DFT results

Crystal, Space group, Functional, Result
MgZn2-type YRu2, -, r2SCAN meta-GGA, resistivity times mean free path along worst axis 14.0 ×10⁻¹⁶ Ω m²; spin polarisation of current 1 %
CaCu10In, Pmmm, r2SCAN meta-GGA, resistivity times mean free path along worst axis 13.0 ×10⁻¹⁶ Ω m²
Sc5ZrAs6, C2/m, r2SCAN meta-GGA, resistivity times mean free path along worst axis 30.1 ×10⁻¹⁶ Ω m²
Zr8C4N3, "C2/m, No. 12", r2SCAN meta-GGA, resistivity times mean free path along worst axis 24.0 ×10⁻¹⁶ Ω m²
TaRuTe4, "Pmn2_1, No. 31", r²SCAN+rVV10, resistivity times mean free path along worst axis 145 ×10⁻¹⁶ Ω m²
Ti4In5Al2, "P2/m, No. 10", r2SCAN meta-GGA, resistivity times mean free path along worst axis 130 ×10⁻¹⁶ Ω m²
YInGa2, "P4/mmm, No. 123", r2SCAN meta-GGA, resistivity times mean free path along worst axis 14.2 ×10⁻¹⁶ Ω m²
Pd8Zn2Se, "P4/mmm, No. 123", r2SCAN meta-GGA, resistivity times mean free path along worst axis 14.4 ×10⁻¹⁶ Ω m²
Y2ZnGe2, "C2/m, No. 12", r2SCAN meta-GGA, resistivity times mean free path along worst axis 53.9 ×10⁻¹⁶ Ω m²
Ba2Au4In3Sn, "P-4m2, No. 115", r2SCAN meta-GGA, resistivity times mean free path along worst axis 47.6 ×10⁻¹⁶ Ω m²
ZrPd9In2, "P4/mmm, No. 123", r2SCAN meta-GGA, resistivity times mean free path along worst axis 30.2 ×10⁻¹⁶ Ω m²
AuSn, "Fddd, No. 70", r2SCAN meta-GGA, resistivity times mean free path along worst axis 9.60 ×10⁻¹⁶ Ω m²
Ti5Zn2C3, "R-3m, No. 166", r2SCAN meta-GGA, resistivity times mean free path along worst axis 72.9 ×10⁻¹⁶ Ω m²
Mn2Rh9Zn, "P4/mmm, No. 123", r2SCAN meta-GGA, resistivity times mean free path along worst axis 10.3 ×10⁻¹⁶ Ω m²
Pt2Cu3Au2, "C2/m, No. 12", r2SCAN meta-GGA, resistivity times mean free path along worst axis 14.1 ×10⁻¹⁶ Ω m²
FePd7Cu4, "P-3m1, No. 164", r2SCAN meta-GGA, resistivity times mean free path along worst axis 28.6 ×10⁻¹⁶ Ω m²